First-principles data

crystal & space group & functional & uMLIP-predicted melting point [K] & melting enthalpy ΔH$_m$ from a foundation-model potential [kJ/mol] & volume change on fusion calculated with a universal interatomic potential [%] \\
\hline
Cu1 Ge1 Mg1 & P4/nmm, no. 129 & PET-MAD, by thermodynamic integration & 934 & 49.2 & 4.9 \\